orthorhombic InRhYb [No. 62] was studied in r²SCAN, where its unscreened plasma energy of free electrons equals 3.15 eV, its least unscreened plasma energy over polarisations equals 2.79 eV, its lowest plasmon equals 12.82 eV, its plasmonic quality −ε1/ε2 at 633 nm equals 0.31, its sunlight absorbed by an opaque piece equals 38 % and its daylight through a 10 nm film equals 27 %.
tetragonal AlZnCa₂ [No. 123] was studied in r²SCAN, where its unscreened plasma energy of free electrons equals 5.41 eV, its least unscreened plasma energy over polarisations equals 4.75 eV, its lowest plasmon equals 11.74 eV, its plasmonic quality −ε1/ε2 at 633 nm equals 0.01, its sunlight absorbed by an opaque piece equals 34 % and its daylight through a 10 nm film equals 29 %.
hexagonal Pd₂FeZr₆ [No. 189] was studied in r²SCAN, where its unscreened plasma energy of free electrons equals 2.84 eV, its least unscreened plasma energy over polarisations equals 2.07 eV, its lowest plasmon equals 12.32 eV, its plasmonic quality −ε1/ε2 at 633 nm equals 0.25, its sunlight absorbed by an opaque piece equals 36 % and its daylight through a 10 nm film equals 22 %.
Within r²SCAN, Nd3Cu4Sn4 [Immm] is found to have a unscreened plasma energy of free electrons of 2.98 eV, a least unscreened plasma energy over polarisations of 2.44 eV, a lowest plasmon of 13.79 eV, a sunlight absorbed by an opaque piece of 50 %, a daylight through a 10 nm film of 24 % and a width of hyperbolic range of 0.00 eV.
Sc2TeSe [R-3m] was studied in r²SCAN, where its unscreened plasma energy of free electrons equals 2.99 eV, its least unscreened plasma energy over polarisations equals 1.76 eV, its lowest plasmon equals 17.47 eV, its plasmonic quality −ε1/ε2 at 633 nm equals 0.43, its sunlight absorbed by an opaque piece equals 52 % and its daylight through a 10 nm film equals 60 %.
CuAu6Zn2 [P42/mnm] was studied in r²SCAN, where its unscreened plasma energy of free electrons equals 7.62 eV, its least unscreened plasma energy over polarisations equals 7.30 eV, its plasmonic quality −ε1/ε2 at 633 nm equals 3.3, its sunlight absorbed by an opaque piece equals 19 %, its daylight through a 10 nm film equals 48 % and its width of hyperbolic range equals 0.00 eV.
LiSr2PtN2 [Pmmm] was studied in r²SCAN, where its unscreened plasma energy of free electrons equals 3.77 eV, its least unscreened plasma energy over polarisations equals 0.49 eV, its lowest plasmon equals 11.15 eV, its interband onset equals 1.27 eV and its sunlight absorbed by an opaque piece equals 61 %.
orthorhombic ZnCu₂CaSi [No. 44] was studied in r²SCAN, where its unscreened plasma energy of free electrons equals 5.72 eV, its least unscreened plasma energy over polarisations equals 4.81 eV, its lowest plasmon equals 13.88 eV, its plasmonic quality −ε1/ε2 at 633 nm equals 0.21, its sunlight absorbed by an opaque piece equals 38 % and its daylight through a 10 nm film equals 25 %.
CaIn2Sb [I-4m2] was studied in r2SCAN+rVV10, where its unscreened plasma energy of free electrons equals 4.71 eV, its least unscreened plasma energy over polarisations equals 4.47 eV, its lowest plasmon equals 12.47 eV, its plasmonic quality −ε1/ε2 at 633 nm equals 0.36, its sunlight absorbed by an opaque piece equals 30 % and its daylight through a 10 nm film equals 16 %.
Sr3Ag4Zn4 [Immm] was studied in r²SCAN, where its unscreened plasma energy of free electrons equals 4.51 eV, its least unscreened plasma energy over polarisations equals 4.26 eV, its lowest plasmon equals 8.54 eV, its plasmonic quality −ε1/ε2 at 633 nm equals 1.6, its sunlight absorbed by an opaque piece equals 23 % and its daylight through a 10 nm film equals 41 %.
Within r²SCAN, Hf2PtZn [P4/mmm] is found to have a unscreened plasma energy of free electrons of 4.75 eV, a least unscreened plasma energy over polarisations of 4.39 eV, a lowest plasmon of 14.16 eV, a plasmonic quality −ε1/ε2 at 633 nm of 0.16, a sunlight absorbed by an opaque piece of 42 % and a daylight through a 10 nm film of 26 %.
orthorhombic SnGa₂Ca₂ [No. 65] was studied in r²SCAN, where its unscreened plasma energy of free electrons equals 5.74 eV, its least unscreened plasma energy over polarisations equals 3.76 eV, its lowest plasmon equals 12.85 eV, its plasmonic quality −ε1/ε2 at 633 nm equals 0.23, its sunlight absorbed by an opaque piece equals 36 % and its daylight through a 10 nm film equals 29 %.
tetragonal Zn₅Ir₂RhMg₂ [No. 127] was studied in r²SCAN, where its unscreened plasma energy of free electrons equals 3.87 eV, its least unscreened plasma energy over polarisations equals 2.79 eV, its lowest plasmon equals 14.83 eV, its sunlight absorbed by an opaque piece equals 45 %, its daylight through a 10 nm film equals 33 % and its width of hyperbolic range equals 0.00 eV.
monoclinic GaIrCa₄ [No. 15] was studied in r²SCAN, where its unscreened plasma energy of free electrons equals 2.14 eV, its least unscreened plasma energy over polarisations equals 1.96 eV, its lowest plasmon equals 10.79 eV, its plasmonic quality −ε1/ε2 at 633 nm equals 0.52, its sunlight absorbed by an opaque piece equals 42 % and its daylight through a 10 nm film equals 40 %.
CaNi2Ga5 [Immm] was studied in r²SCAN, where its unscreened plasma energy of free electrons equals 4.97 eV, its least unscreened plasma energy over polarisations equals 4.53 eV, its lowest plasmon equals 14.05 eV, its plasmonic quality −ε1/ε2 at 633 nm equals 0.34, its sunlight absorbed by an opaque piece equals 37 % and its daylight through a 10 nm film equals 24 %.
Within r²SCAN, cubic ZnHf₃ [No. 221] is found to have a unscreened plasma energy of free electrons of 3.34 eV, a lowest plasmon of 14.93 eV, a plasmonic quality −ε1/ε2 at 633 nm of 0.32, a sunlight absorbed by an opaque piece of 37 %, a daylight through a 10 nm film of 21 % and a mean interband ε2 from 800 to 2500 nm of 46.
Within r²SCAN, CaCu5-type Pt₅Sr is found to have a unscreened plasma energy of free electrons of 4.83 eV, a least unscreened plasma energy over polarisations of 4.51 eV, a lowest plasmon of 12.57 eV, a plasmonic quality −ε1/ε2 at 633 nm of 0.39, a sunlight absorbed by an opaque piece of 32 % and a daylight through a 10 nm film of 21 %.
Within r2SCAN+rVV10, rhombohedral SnIn₄AgSe₈ [No. 160] is found to have a unscreened plasma energy of free electrons of 2.10 eV, a least unscreened plasma energy over polarisations of 1.96 eV, a lowest plasmon of 15.48 eV, an interband onset of 0.44 eV, a sunlight absorbed by an opaque piece of 74 % and a daylight through a 10 nm film of 63 %.
Within r²SCAN, tetragonal AlCu₂YGe [No. 107] is found to have a unscreened plasma energy of free electrons of 5.79 eV, a least unscreened plasma energy over polarisations of 5.31 eV, a lowest plasmon of 14.71 eV, a plasmonic quality −ε1/ε2 at 633 nm of 0.07, a sunlight absorbed by an opaque piece of 43 % and a daylight through a 10 nm film of 34 %.
tetragonal Pd₉Ti₂Ca [No. 123] was studied in r²SCAN, where its unscreened plasma energy of free electrons equals 3.14 eV, its least unscreened plasma energy over polarisations equals 2.99 eV, its lowest plasmon equals 9.10 eV, its plasmonic quality −ε1/ε2 at 633 nm equals 0.13, its sunlight absorbed by an opaque piece equals 40 % and its daylight through a 10 nm film equals 16 %.
hexagonal Rh₃TiGe₂ [No. 194] was studied in r²SCAN, where its unscreened plasma energy of free electrons equals 3.31 eV, its least unscreened plasma energy over polarisations equals 1.92 eV, its lowest plasmon equals 21.19 eV, its sunlight absorbed by an opaque piece equals 45 %, its daylight through a 10 nm film equals 14 % and its width of hyperbolic range equals 0.07 eV.
Within r2SCAN+rVV10, monoclinic AgCa₂Sb₂ [No. 12] is found to have a unscreened plasma energy of free electrons of 1.72 eV, a least unscreened plasma energy over polarisations of 0.83 eV, a lowest plasmon of 12.73 eV, a sunlight absorbed by an opaque piece of 55 %, a daylight through a 10 nm film of 37 % and a width of hyperbolic range of 0.00 eV.
Within r²SCAN, Sc6SeS5 [C2/m] is found to have a unscreened plasma energy of free electrons of 4.29 eV, a least unscreened plasma energy over polarisations of 3.52 eV, a lowest plasmon of 2.78 eV, a width of clear window above plasmon of 0.00 eV, a plasmonic quality −ε1/ε2 at 633 nm of 1.7 and a sunlight absorbed by an opaque piece of 32 %.
Ca2Ag5Al5 [Amm2] was studied in r²SCAN, where its unscreened plasma energy of free electrons equals 3.36 eV, its least unscreened plasma energy over polarisations equals 3.23 eV, its lowest plasmon equals 11.26 eV, its plasmonic quality −ε1/ε2 at 633 nm equals 0.11, its sunlight absorbed by an opaque piece equals 39 % and its daylight through a 10 nm film equals 19 %.